Calculated properties

| crystal | space group | functional | result |
|---|---|---|---|
| CsY4Bi3Te2 | R-3m | r2SCAN+rVV10 | average surface energy of the equilibrium crystal shape 0.54 J/m2; dominant facet family's share of the equilibrium crystal shape (ECS) area 74 %; flatness of the Wulff construction 1.38; degree of elongation of the equilibrium particle shape 1; Wadell sphericity of the Wulff polyhedron 0.84; formation energy at a particle size of 5 nm -1.184 eV/atom |
| Sc2MgCu3 | P4/mmm | r²SCAN | average surface energy of the equilibrium crystal shape 1.32 J/m2; flatness of the Wulff construction 1.052; degree of elongation of the equilibrium particle shape 1; Wadell sphericity of the Wulff polyhedron 0.94; formation energy at a particle size of 5 nm -0.025 eV/atom |